DFT results

1. ordered Mg0.25Hg0.75Se (space group Pm-3m, No. 221): M06-SX calculated bandgap 0.0 eV
2. ZnIrRhCa2 (space group Imm2, No. 44): r²SCAN electronic density of states N(E_F) with SO coupling 0.60 per eV per atom, cohesive energy per atom with spin-orbit coupling (SOC) 3.93 eV/atom
3. Cu(IO3)2 (space group P21): r²SCAN Cu 3d PDOS per atom integrated over occupied states 9.2, mean energy of the filled copper 3d states measured from the valence band edge -1.84 eV, I 5p PDOS per atom integrated over occupied states 2.2, mean energy of the filled iodine 5p states measured from the valence band edge -5.64 eV, O 2p PDOS per atom integrated over occupied states 4.9, mean energy of the filled oxygen 2p states measured from the valence band edge -3.08 eV
4. Ti2HfC3 (space group I4/mmm, No. 139), (1 0 0) slab, film thickness 9.4 Å: r²SCAN work function φ 3.6 eV
5. C10H8CaCuO11 (space group C2/c, No. 15): r2SCAN+rVV10 mean Ca Bader volume 11.8 Å^3, mean Cu Bader volume 10.0 Å^3, mean H Bader volume 3.1 Å^3, mean C Bader volume 8.2 Å^3, mean O Bader volume 17.1 Å^3
6. O0.75W0.25 glass, Ta_W: HSE06 (remark: this method missed its lab check; a learned potential made the glass) 1σ site-to-site variation in the vertical trap level above E_V, charge state change 0 to -1 0.26 eV
7. HfNi3 (space group R-3m), (0001) surface, ending in Hf over 3 Ni: r²SCAN specific surface energy 2.4 J m⁻²
8. IrFeLi4O6 (space group C2, No. 5): r2SCAN+U electron m* (∥ a) 2.1 m_0, effective mass of electrons along the crystallographic b axis 4.6 m_0
9. silica (SiO2) (space group Imma, No. 74): r²SCAN energy above the convex hull 25 meV/atom, energy of cohesion 6.45 eV/atom, crystal density 1.67 g/cc [experiment: SiO2 (amorphous, fused quartz fiber): density 2.2 g/cm³; SiO2 (α-tridymite): cohesive energy 6.3675 eV per atom (0 K)]
10. ordered Mg0.25Zn0.75S0.5Se0.5 (space group Pm, No. 6): r²SCAN max. Γ phonon freq. (computed cell) 368.3 cm-1
11. CdLiAgSiSeS3 (space group P1, No. 1): HSE06 calculated bandgap 2.6 eV
12. P41212 SiO2(101) on P-3m1 Tm2O2S(0001): r2SCAN+rVV10 with HSE06 band edges (remark: 4f levels left out) band offset VBM(film) − VBM(substrate) -3.09 eV, band offset CBM(film) − CBM(substrate) 0.34 eV
13. InNbTi6 (space group Pm-3, No. 200): r²SCAN Néel temperature 77 K, magnetic ordering temperature in the mean-field approximation 205 K, θ_CW 143 K, magnon band width 293 meV
14. Sr4As2O (space group I4/mmm, No. 139), S_As: HSE06 transition level ε(+1/0) measured from the VBM 1.83 eV, donor ionization energy (+1/0) 0.00 eV
15. CrB-type tantalum monoboride: RPBE RPBE adsorption energy of H relative to that of CH3 -0.80 eV
16. Cu2Sb-type MnAlGe (space group P4/nmm), +2% biaxial strain in the (110) plane, other dimensions held: r²SCAN (remark: without LO-TO splitting) top zone-centre optical mode 318 cm-1